At the DFT-r2SCAN level, Ni3In2Ga (P6/mmm) shows a ρ(300 K) for 8 nm × 8 nm wire from r2SCAN of 7.9 uOhm cm.
According to DFT-r2SCAN, Sc3As2S (I4/mmm) has a ρ(300 K) for 8 nm × 8 nm wire from r2SCAN of 32.1 uOhm cm.
At the DFT-r2SCAN level, NaPtP (P213, no. 198) shows a ρ(300 K) for 8 nm × 8 nm wire from r2SCAN of 73.3 uOhm cm.
According to DFT-r2SCAN, MoTcP2 (P-6m2) has a ρ(300 K) for 8 nm × 8 nm wire from r2SCAN of 26.8 uOhm cm.
At the DFT-r2SCAN level, LaNiAs (P-6m2, no. 187) shows a ρ(300 K) for 8 nm × 8 nm wire from r2SCAN of 85.2 uOhm cm.
At the DFT-r2SCAN level, ScPdAu3 (Cm, no. 8) shows a ρ(300 K) for 8 nm × 8 nm wire from r2SCAN of 24.8 uOhm cm.
According to DFT-r2SCAN, HfAl2 (Fd-3m, no. 227) has a ρ(300 K) for 8 nm × 8 nm wire from r2SCAN of 79.2 uOhm cm.
At the DFT-r2SCAN level, ZrNiPd2 (P4/mmm, no. 123) shows a ρ(300 K) for 8 nm × 8 nm wire from r2SCAN of 32.3 uOhm cm.